First-principles data

Formula & Space group & Case & Functional & Result \\
\hline
GaAl7N8 & Cm & at 300 K & r2SCAN meta-GGA & cubic forces at classical thermal displacements percent of harmonic 12; four phonon percent of heat carrying phonons scattering 2 \\
FeSbO4 (iron(III) antimonate) & Cmmm, no. 65 & 300 K & r2SCAN+U & cubic forces at classical thermal displacements percent of harmonic 13; four phonon percent of heat carrying phonons scattering 4; tunnelling percent of conductivity 1 \\
Nb-Fe-Ru-Al compound NbFeRuAl & F-43m, no. 216 & 600 K & r2SCAN meta-GGA & cubic forces at classical thermal displacements percent of harmonic 13; four phonon percent of heat carrying phonons scattering 9; tunnelling percent of conductivity 1 \\
cadmium zinc tin arsenide CdZnSn2As4 & I-4, no. 82 & 600 K & r2SCAN+rVV10 & cubic forces at classical thermal displacements percent of harmonic 26; four phonon percent of heat carrying phonons scattering 24; tunnelling percent of conductivity 3 \\
K2SiAs2 & Ibam, no. 72 & 600 K & r2SCAN+rVV10 & cubic forces at classical thermal displacements percent of harmonic 29; four phonon percent of heat carrying phonons scattering 19; tunnelling percent of conductivity 16 \\
Cd2ZnTe2Se & Cmc2_1, no. 36 & 300 K & r2SCAN+rVV10 & cubic forces at classical thermal displacements percent of harmonic 23; four phonon percent of heat carrying phonons scattering 21; tunnelling percent of conductivity 3 \\
half-Heusler ZrIrAs & - & 300 K & r2SCAN meta-GGA & cubic forces at classical thermal displacements percent of harmonic 13; four phonon percent of heat carrying phonons scattering 4; tunnelling percent of conductivity 1 \\
BaIn2Te2Se2 & Cccm, no. 66 & 600 K & r2SCAN+rVV10 & cubic forces at classical thermal displacements percent of harmonic 29; four phonon percent of heat carrying phonons scattering 15; tunnelling percent of conductivity 16 \\